[HSE06] O6 Pb2 Pr1 Sb1 in R-3 (remark: 4f moments left out): magnetic moment = 0.00 Bohr magnetons per atom
[r2SCAN] La1 Pd1 Rh1 Sb1 Sn1 in P4/nmm: magnetic moment = 0.08 Bohr magnetons per atom
[r²SCAN+rVV10] Bi3 Sr4 Te1 in Im-3m: magnetic moment = 0.00 Bohr magnetons per atom
[PBEsol] In12 Mn1 in Im-3: magnetic moment = 0.26 Bohr magnetons per atom
[r²SCAN+rVV10] Ba2 Cs3 Te6 U1 in C2/m: magnetic moment = 0.00 Bohr magnetons per atom
[HSE06] Er1 Se2 Tl1 in R-3m: magnetic moment = 0.75 Bohr magnetons per atom
[r²SCAN+rVV10] F3 H2 P1 in Imm2: magnetic moment = 0.00 Bohr magnetons per atom
[r²SCANh] Ag7 Cd4 Ge4 In1 S16 in P1: magnetic moment = 0.00 Bohr magnetons per atom
[r2SCAN] P1 Sc2 in P4/nmm: magnetic moment = 0.10 Bohr magnetons per atom
[HSE06+D3] Eu2O2(SO4) in C2/c: magnetic moment = 1.33 Bohr magnetons per atom
[optB88-vdW] Co3 Ni1 in Pmmn: magnetic moment = 1.36 Bohr magnetons per atom
[r2SCAN] Co3 Mo4 in P6/mmm: magnetic moment = 0.69 Bohr magnetons per atom
[r2SCAN] cubic antiperovskite Ca3PN: magnetic moment = 0.00 Bohr magnetons per atom
[HSE06] Co2 Ge1 Pd2 Si1 in P4mm: magnetic moment = 0.62 Bohr magnetons per atom
[r2SCAN] Cr1 Cs1 O6 Os1 in P312: magnetic moment = 0.00 Bohr magnetons per atom
[r²SCAN+U+rVV10] NiAl2Cl8 in C2/c: magnetic moment = 0.00 Bohr magnetons per atom
[HSE06] tricobalt nitride in P6322: magnetic moment = 1.00 Bohr magnetons per atom
[r2SCAN] Hf3 Mo1 N6 in P21/c: magnetic moment = 0.00 Bohr magnetons per atom
[r2SCAN] Ag5 Mn1 in Cmmm: magnetic moment = 0.75 Bohr magnetons per atom
[TM] Fe2 Pd1 Pt1 Te8 in C2/m: magnetic moment = 0.13 Bohr magnetons per atom
[r2SCAN] Au1 Li16 S32 Tl15 Zn16 in P1: magnetic moment = 0.00 Bohr magnetons per atom
[r2SCAN] B3 Mn1 V1 in Cmcm: magnetic moment = 0.00 Bohr magnetons per atom
[r²SCAN+rVV10] Ag3 Se3 Y1 in P-1: magnetic moment = 0.00 Bohr magnetons per atom
[r2SCAN] strontium gallate in P63: magnetic moment = 0.00 Bohr magnetons per atom